Compound	Symmetry	Case	Functional	Remark	Result
KSmTe2	R-3m, rhombohedral	free carriers (electrons)	hybrid DFT (HSE06)	-	Seebeck coefficient at 300 K (doping 1e+18 per cm³) -523 μV/K; Seebeck coefficient at 300 K (doping 1e+19 per cm³) -326 μV/K; Seebeck coefficient at 300 K (doping 1e+20 per cm³) -146 μV/K; Seebeck coefficient at 300 K (doping 1e+21 per cm³) -42 μV/K
CuPt-ordered In0.5Ga0.5P	R3m, rhombohedral	free carriers (electrons)	HSE06+SOC	-	Seebeck coefficient at 300 K (doping 1e+18 per cm³) -230 μV/K; Seebeck coefficient at 300 K (doping 1e+19 per cm³) -82 μV/K; Seebeck coefficient at 300 K (doping 1e+20 per cm³) -35 μV/K
Ba2GeTe2Se2	P21/m	electrons	HSE06+SOC	-	Seebeck coefficient at 300 K (doping 1e+18 per cm³) -524 μV/K; Seebeck coefficient at 300 K (doping 1e+19 per cm³) -327 μV/K; Seebeck coefficient at 300 K (doping 1e+20 per cm³) -135 μV/K; Seebeck coefficient at 300 K (doping 1e+21 per cm³) -25 μV/K
ordered ZnTe0.75Se0.25	P-43m, cubic	free carriers (electrons)	r²SCAN+SOC	-	Seebeck coefficient at 300 K (doping 1e+18 per cm³) -300 μV/K; Seebeck coefficient at 300 K (doping 1e+19 per cm³) -142 μV/K; Seebeck coefficient at 300 K (doping 1e+20 per cm³) -43 μV/K
rubidium metaborate (RbBO2)	R-3c, rhombohedral	holes	r²SCAN+SOC	The holes are so heavy that they may hop rather than move in bands, which the calculation assumes	Seebeck coefficient at 300 K (doping 1e+18 per cm³) 729 μV/K; Seebeck coefficient at 300 K (doping 1e+19 per cm³) 530 μV/K; Seebeck coefficient at 300 K (doping 1e+20 per cm³) 335 μV/K; Seebeck coefficient at 300 K (doping 1e+21 per cm³) 155 μV/K
CaAl2As2O7	R32	electrons	HSE06+SOC	-	Seebeck coefficient at 300 K (doping 1e+18 per cm³) -645 μV/K; Seebeck coefficient at 300 K (doping 1e+19 per cm³) -447 μV/K; Seebeck coefficient at 300 K (doping 1e+20 per cm³) -249 μV/K; Seebeck coefficient at 300 K (doping 1e+21 per cm³) -66 μV/K
ZnBe3Te4	P-43m, cubic	holes	HSE06+SOC	-	Seebeck coefficient at 300 K (doping 1e+18 per cm³) 447 μV/K; Seebeck coefficient at 300 K (doping 1e+19 per cm³) 254 μV/K; Seebeck coefficient at 300 K (doping 1e+20 per cm³) 94 μV/K; Seebeck coefficient at 300 K (doping 1e+21 per cm³) 27 μV/K
BeZnSn2As4	I-42m	electrons	r²SCAN+SOC	The undoped crystal's own electrons and holes change the coefficient by 10 μV/K or more up to 10¹⁸ per cm³ at 600 K and up to 10¹⁹ at 900 K, and the second set's often at heavier doping and lower temperature too. Those values hang on the gap, and on giving electrons and holes the same relaxation time. r2SCAN usually makes a gap too narrow. HSE06 gives these bands a gap of 0.73 eV	Seebeck coefficient at 300 K (doping 1e+18 per cm³) -304 μV/K; Seebeck coefficient at 300 K (doping 1e+19 per cm³) -131 μV/K; Seebeck coefficient at 300 K (doping 1e+20 per cm³) -45 μV/K
tantalum arsenide (TaAs)	I4_1md, tetragonal	holes	r²SCAN+SOC	The undoped crystal's own electrons and holes change the coefficient by 10 μV/K or more up to 10²⁰ per cm³ at 300 K, up to 10²⁰ at 600 K and up to 10²¹ at 900 K, and the second set's often at heavier doping and lower temperature too. Those values, of which some even have their sign reversed, hang on the overlap, and on giving electrons and holes the same relaxation time. r2SCAN can close a real gap. HSE06 gives these bands no gap	Seebeck coefficient at 300 K (doping 1e+18 per cm³) 6 μV/K; Seebeck coefficient at 300 K (doping 1e+19 per cm³) 20 μV/K; Seebeck coefficient at 300 K (doping 1e+20 per cm³) 68 μV/K; Seebeck coefficient at 300 K (doping 1e+21 per cm³) 31 μV/K
CaCuSF	P4/nmm, tetragonal	free carriers (electrons)	r²SCAN+SOC	-	Seebeck coefficient at 300 K (doping 1e+18 per cm³) -373 μV/K; Seebeck coefficient at 300 K (doping 1e+19 per cm³) -186 μV/K; Seebeck coefficient at 300 K (doping 1e+20 per cm³) -57 μV/K
zinc molybdate (ZnMoO4)	P2/c, monoclinic	free carriers (electrons)	r²SCAN+SOC	-	Seebeck coefficient at 300 K (doping 1e+18 per cm³) -530 μV/K; Seebeck coefficient at 300 K (doping 1e+19 per cm³) -334 μV/K; Seebeck coefficient at 300 K (doping 1e+20 per cm³) -154 μV/K; Seebeck coefficient at 300 K (doping 1e+21 per cm³) -50 μV/K
vacancy-ordered double perovskite rubidium hexabromopalladate	Fm-3m, cubic	free carriers (electrons)	r²SCAN+SOC	The undoped crystal's own electrons and holes change the coefficient by 10 μV/K or more up to 10¹⁸ per cm³ at 600 K and up to 10¹⁹ at 900 K, and the second set's often at heavier doping and lower temperature too. Those values hang on the gap, and on giving electrons and holes the same relaxation time. r2SCAN usually makes a gap too narrow. HSE06 gives these bands a gap of 1.22 eV	Seebeck coefficient at 300 K (doping 1e+18 per cm³) -484 μV/K; Seebeck coefficient at 300 K (doping 1e+19 per cm³) -289 μV/K; Seebeck coefficient at 300 K (doping 1e+20 per cm³) -118 μV/K; Seebeck coefficient at 300 K (doping 1e+21 per cm³) -30 μV/K